First-principles data

Task: estimate the r²SCAN+rVV10 shifted to the HSE06 gap result for TeSe2O6 (No. 146).
Answer: ordinary refractive index at 589 nm 2.57 and index of refraction along c at a wavelength of 589 nm 2.19

Q: What does HSE06 + spin-orbit coupling give for p-type transport in BaInAsO (No. 26)?
A: The Seebeck coefficient α for a doping density of 1e+18/cm³ at 300 K is 497 uV/K, the Seebeck coefficient α for a doping density of 1e+19/cm³ at 300 K is 302 uV/K, the Seebeck coefficient α for a doping density of 1e+20/cm³ at 300 K is 133 uV/K and the Seebeck coefficient α for a doping density of 1e+21/cm³ at 300 K is 29 uV/K.

Task: estimate the r²SCAN+rVV10 with HSE06 band edges result for a vacancy on the Cd sublattice in ordered CdTe0.75S0.25 (No. 25) (site 1b at 0 0.5 0.06, in the growth that favours it most).
Answer: charge-state +3 formation energy (EF at the VB maximum) 2.72 eV, charge-state +2 formation energy (EF at the VB maximum) 2.00 eV, charge-state +1 formation energy (EF at the VB maximum) 2.59 eV, charge-state 0 formation energy (EF at the VB maximum) 1.82 eV, charge-state -1 formation energy (EF at the VB maximum) 2.05 eV and charge-state -2 formation energy (EF at the VB maximum) 2.69 eV

Task: estimate the r2SCAN result for La3AgAl3 (No. 12).
Answer: elastic tensor component C46 0.8 GPa

Task: estimate the HSE06 result for CsGdSe4 (No. 125).
Answer: calculated energy band gap 1.33 eV

Task: estimate the r²SCAN with HSE06 band edges result for the Si(111)/Er3Si5 interface, with segregated Y (remark: this method failed its lab check; 4f levels left out).
Answer: Ec − EF at the interface 0.17 eV and EF − Ev at the interface 0.95 eV

Task: estimate the r2SCAN result for ZnBe3Se4 (P-43m).
Answer: elastic tensor component C11 120 GPa, elastic tensor component C12 53.4 GPa and elastic tensor component C44 59.4 GPa

Q: What does HSE06 give for ordered CdSe0.5Te0.5 (No. 115)?
A: The calculated energy band gap is 1.32 eV.

Q: What does HSE06 give for AgInSiSe4 (No. 82)?
A: The calculated direct band gap is 2.49 eV, the ρ is 4.82 g cm⁻³ and the formation energy ΔEcp relative to the most competing phases is 9 meV atom⁻¹.

Task: estimate the HSE06 result for NaCePu2Se4 (No. 10).
Answer: calculated energy band gap 0.00 eV

Q: What does r²SCAN+D3(BJ) give for BaYSe2F (No. 123) (-3% biaxial strain in the (001) plane)?
A: The static dielectric constant is 22.2.

Task: estimate the r2SCAN result for La6Pt13Zn4 (Im-3m).
Answer: Drude plasma energy ħΩ_p 2.63 eV, RMS Fermi velocity 3.67 ×10⁵ m/s and ρλ 29.4 ×10⁻¹⁶ Ω m²